* LaFePtGe2 [I-4m2, No. 119]: GGA-PBE unit cell volume 191.4 Å³, number of atoms in the cell 10, volume per atom 19.14 Å³
* NaI3O8 [P-4, No. 81]: r²SCAN unit cell volume (Z = 2) 383.0 Å³
* DyScSb [P4/nmm, No. 129]: r²SCAN conventional cell volume 153.1 Å³, number of atoms in the cell 6
* MnO2 [Pnnm, No. 58]: GGA-PBEsol volume of the unit cell 54.16 Å³, number of atoms in the cell 6